DFT results

With r²SCAN, we obtain for NiGe(010)/Ge(001) interface with Si substituted for Ge (1.55×10¹⁴ atoms/cm²) (remark: the Fermi level reaches a band edge; an idealized interface; this method failed its lab check) a change in n-type Schottky barrier height (doped − undoped) of 0.00 eV.